First-principles data

Crystal & Space group & System & Method & Remark & Result \\
\hline
HfZrTi & P63/mmc & - & r²SCAN & - & PDOS(E$_{F}$) of hafnium 5d orbitals per eV per atom of Hf 0.46; PDOS(E$_{F}$) of zirconium 4d orbitals per eV per atom of Zr 0.56; PDOS(E$_{F}$) of titanium 3d orbitals per eV per atom of Ti 0.91 \\
B$_{2}$Mg$_{2}$Rh$_{5}$Sn & #127 & - & r²SCAN & - & volume-normalized absorption cross section of a small nanosphere in water (400–700 nm) 16 μm²/μm³; volume-normalized absorption cross section of a small nanosphere in water (700–1350 nm) 6.1 μm²/μm³ \\
Sn$_{3}$Te$_{4}$ & #166 & - & r²SCAN+rVV10 & - & formation energy from the elements -0.25 eV/atom \\
CoNbTa & #127 & (1+1) SL & r²SCAN+rVV10 & doubtful: it includes the strain energy of another functional's geometry & formation energy from the elements -0.15 eV/atom \\
Bi$_{10}$Ca$_{11}$ & #139 & - & r²SCAN+rVV10 & - & formation energy from the elements -0.98 eV/atom \\
AuGe$_{4}$Rh$_{2}$ & #166 & - & r²SCAN & - & cell volume per atom 17.3 Å³/atom \\
Ga$_{2}$Li$_{3}$ & #166 & - & r²SCAN & - & shear modulus of elasticity 38.3 GPa; elastic modulus 88.2 GPa; Poisson coefficient 0.15; crystallographic density D$_{x}$ 3.58 g/cm3; bulk modulus B 41.9 GPa; A^U 1.7 \\
Fe$_{3}$Ni$_{2}$Pt$_{2}$ & #12 & - & r²SCAN & - & compression modulus 206 GPa \\
CsI$_{2}$Tl & #160 & - & PET-MAD-S 1.6 (machine-learned potential) & - & lowest optical phonon frequency at Γ (imaginary shown as negative) 33.57 cm-1 \\
monoclinic benzene (C$_{6}$H$_{6}$) & - & under an applied pressure of 0.5 GPa & mBEEF & - & effective mass of electrons 1.52 m_0 \\
FeLaO$_{6}$Sr$_{2}$ & #225 & - & r²SCAN & not the ground state; doubtful: two programs disagree under PBEsol & theoretical band-gap energy 1.08 eV \\
face-centered cubic Pd(100) contact to orthorhombic GeSe(100) & - & - & r²SCAN+rVV10 with HSE06 band edges & this method failed a lab check: a barrier's change between two metals on one substrate & E$_{c}$ − E$_{F}$ at the interface 0.589 eV; E$_{F}$ − E$_{v}$ at the interface 0.742 eV \\